Compound & Space group & Theory & Result \\
\hline
Ni12AlSb3 & No. 123 & HSEsol & volume of the conventional unit cell (16 atoms) 187.4 Å³; volume per atom 11.71 Å³ \\
HgGaSe & No. 187 & LDA & volume of the conventional unit cell 146.2 Å³; number of atoms in the cell 6 \\
LiRhF4 & C2/m & r2SCAN+rVV10 & volume of the conventional unit cell (24 atoms) 262.1 Å³ \\
Co6InGa3Al2 & No. 8 & r²SCAN & volume of the conventional unit cell (24 atoms) 289.5 Å³ \\
Mn3Pt2PdNi6 & No. 25 & SevenNet-l3i5 (machine-learned potential) & volume of the conventional unit cell 151.5 Å³; number of atoms in the cell 12; volume per atom 12.63 Å³ \\
MgZnSi2N4 & No. 10 & SevenNet-l3i5 (machine-learned potential) & volume of the conventional unit cell 70.03 Å³; number of formula units Z 1 \\
ZrSn2PtSe8 & P2/m & vdW-DF2 & volume of the conventional unit cell 343.9 Å³; number of atoms in the cell 12 \\
Sr2ZrHfO6 & No. 38 & SevenNet-l3i5 (machine-learned potential) & volume of the conventional unit cell 290.9 Å³; number of atoms in the cell 20 \\
Hg2Mg3S3Te2 & R3m & HISS & volume of the conventional unit cell (hexagonal axes) 822.3 Å³; number of formula units Z 3 \\
Sr3AsP & Pnma & r²SCAN & volume of the conventional unit cell 623.6 Å³; number of formula units Z 4 \\
Pd3Se6S2 & R-3 & r²SCAN & volume of the conventional unit cell (hexagonal axes, 33 atoms) 678.1 Å³; volume per atom 20.55 Å³ \\
SrCo3 & No. 166 & r²SCAN & volume of the conventional unit cell (hexagonal axes) 229.7 Å³; number of atoms in the cell 12 \\
Y3Mg3Ag2Al & No. 189 & r²SCAN & volume of the conventional unit cell (Z = 1) 213.1 Å³; volume per atom 23.68 Å³ \\
Mg8IrAg2 & No. 71 & r²SCAN & volume of the conventional unit cell 419.5 Å³; number of atoms in the cell 22; volume per atom 19.07 Å³ \\
NaF & R3m & HSE06 & volume of the conventional unit cell (hexagonal axes) 151.0 Å³; number of formula units Z 6 \\
Mn2Si2O7 & No. 12 & r2SCAN+U+rVV10 & volume of the conventional unit cell 241.1 Å³; number of atoms in the cell 22 \\
lanthanum titanium trioxide & No. 156 & PBE & volume of the conventional unit cell (Z = 1) 67.33 Å³ \\
TaAl & No. 187 & r2SCAN+D3(BJ)-ATM & volume of the conventional unit cell (Z = 1) 33.78 Å³ \\
Sc5MgIn2 & No. 38 & r²SCAN & volume of the conventional unit cell 366.4 Å³; number of formula units Z 2 \\
SnGeSi2O8 & P2/m & BLYP & volume of the conventional unit cell 117.8 Å³; number of formula units Z 1 \\
YAuSi & P-62m & LDA & volume of the conventional unit cell 167.4 Å³; number of formula units Z 3 \\
CdNbNi2 & No. 123 & r2SCAN+rVV10 & volume of the conventional unit cell (Z = 1) 56.96 Å³ \\
Cu16Cd8Si7CSe24S8 & No. 8 & r2SCANh & volume of the conventional unit cell 2711 Å³; number of atoms in the cell 128; volume per atom 21.18 Å³ \\
BiSbTe3 & No. 10 & LDA & volume of the conventional unit cell (10 atoms) 318.8 Å³ \\